Simulation summary

CuZn2Ga (space group Pmm2) by r²SCAN → cell volume V 55.32 Å³, number of atoms in the cell 4
CsLiTeBr2Cl4 (space group C2) by BLYP+D3(BJ) → volume of the unit cell (Z = 2) 598.8 Å³
Pb2Sn2ZnS5 (space group #160) by GGA-PBEsol → unit-cell volume (hexagonal axes) 683.2 Å³, number of formula units Z 3
La2Co2Ru (space group C2/m) by r²SCAN → volume of the conventional unit cell 222.4 Å³, number of atoms in the cell 10
CaPbZr2O6 (space group #44) by SevenNet-l3i5 (machine-learned potential) → unit-cell volume 281.6 Å³, number of formula units Z 2
Co2PdNi (space group #166) by MACE-MPA-0 (machine-learned potential) → unit cell volume (hexagonal axes, Z = 6) 294.7 Å³
AlB2 (space group #191) by GGA-PBEsol → unit cell volume (Z = 1) 25.39 Å³
TiAl5 (space group #8) by r2SCAN+D3(BJ)+SOC → conventional cell volume (12 atoms) 188.2 Å³
Sc2V2C3 (space group C2/m) by r²SCAN → volume of the unit cell (14 atoms) 171.8 Å³, volume per atom 12.27 Å³
RbScSe2 (space group #160) by PET-OMAD-S (machine-learned potential) → volume of the unit cell (hexagonal axes, Z = 3) 320.7 Å³, volume per atom 26.72 Å³
Al2GaAs3 (space group #119) by MACE-MPA-0 (machine-learned potential) → cell volume V (Z = 2) 282.0 Å³, volume per atom 23.50 Å³
MgTe (space group #109) by r2SCAN+rVV10 → unit cell volume 348.0 Å³, number of formula units Z 4, volume per atom 43.50 Å³
PbSb2O6-type SrSb2O6 (space group #162) by r²SCAN → unit cell volume 130.9 Å³, number of formula units Z 1
BaTiAsPO8 (space group P3) by r²SCAN → volume of the conventional unit cell (12 atoms) 166.9 Å³
KLaO2 (space group R-3m) by PET-OMat-S (machine-learned potential) → cell volume (hexagonal axes) 227.8 Å³, number of atoms in the cell 12, volume per atom 18.98 Å³
VTiCoSi2 (space group I-4m2) by GGA-PBE → cell volume 142.1 Å³, number of atoms in the cell 10, volume per atom 14.21 Å³